[r2SCAN+rVV10 shifted to the HSE06 gap] Ba2NpSe4 (Pbam): theoretical absorption onset energy minus bandgap = 0.21 eV, direct absorption edge (α = 10 μm⁻¹) = 3.03 eV, direct contribution to the absorption coefficient at 589 nm = 0.12 per μm, ideal PCE at 0.5 μm absorber thickness (direct transitions only) = 16.1 %
[DFT-r2SCAN] Cu5Ga4 (P-1): reflectance (λ = 450 nm) = 70 %, reflectance (λ = 550 nm) = 74 %, reflectance (λ = 633 nm) = 76 %, reflectance (λ = 650 nm) = 77 %
[DFT-HSE06] AgAlS2 (P3m1), S 2p3/2 level: VBM-referenced binding energy (BE) = 160.22 eV
[r2SCAN with HSE06 band edges] BaSi(PO4)2 (C2/m), silicon vacancy (remark: further charges may be stable): zero-phonon energy for electron capture at a centre of charge -3 = 2.95 eV, reorganisation energy λ for electron capture by a centre of charge -3 = 1.40 eV, ⟨ħω⟩ (e⁻ capture, initial q = -3) = 111 meV, lower bound on the Huang–Rhys factor S for electron capture in charge state -3 = 12.6, classical CC-diagram barrier to nonradiative electron trapping by a defect of charge -3 = 0.43 eV, emission peak energy for radiative electron capture in charge state -3 = 1.55 eV
[DFT-r2SCAN] Ca2Ru3O8 (C2/m): me* at 8° from c = 2.4 m_e, electron effective mass at 8° from the normal to the bc plane = 9.5 m_e, electron effective mass along [010] = 22 m_e
[DFT-r2SCAN] Sr2BiZnO5 (Cmc21): B0 = 101 GPa
[DFT-r2SCAN] Sc3InO (Pm-3m): electron-phonon resistivity at 300 K = 33.0 μΩ-cm
[optB88-vdW] Cs2Tl2Te2S (P-1): D(E) averaged from about 0.4 eV below to about 0.4 eV above EF = 0.327 states/eV per atom
[r2SCAN+U] BiMnO3 (C2/c): average on-site force constant of Bi = 179 N/m, average on-site force constant of Mn = 290 N/m, average on-site force constant of O = 149 N/m
[DFT-r2SCAN] Ba2EuPtO6 (Fm-3m): magnetization = 0.39 T, Fermi-level spin polarization = 100 %
[r2SCAN+U] NaFe(SeO4)2 (C2/m): total magnetic moment per atom = 0.00 μB per atom
[DFT-r2SCAN] Cu15ZnAl4 (P4/mmm): D(EF) = 0.28 per eV per atom